First-principles data

monoclinic In₂AlN₃ [Cc, #9] was studied in r2SCANh, where its net magnetic moment μ equals 0.00 μ_B/atom.

monoclinic Pr₆N₅ [C2/m, #12] was studied in r2SCAN (remark: 4f moments left out; the magnetic order is undecided), where its net magnetic moment μ equals 0.09 μ_B/atom.

Within r2SCAN, trigonal NaLi₂In₃Se₃S₃ [P31m, #157] is found to have a net magnetic moment μ of 0.00 μ_B/atom.

tetragonal GdZnSbO [P4/nmm, #129] was studied in r2SCAN, where its net magnetic moment μ equals 0.00 μ_B/atom.

Within r2SCAN, CaLaCu2O5 [P4/mmm] is found to have a net magnetic moment μ of 0.00 μ_B/atom.

tetragonal Ca₂FeO₄ [I4₁/acd, #142] was studied in r2SCAN+U, where its net magnetic moment μ equals 0.57 μ_B/atom.

Within LDA, tetragonal RbCuMnS₂ [I4̄m2, #119] is found to have a net magnetic moment μ of 1.00 μ_B/atom.

Within r2SCAN, rhombohedral CuZnS₂ [R3m, #160] is found to have a net magnetic moment μ of 0.00 μ_B/atom.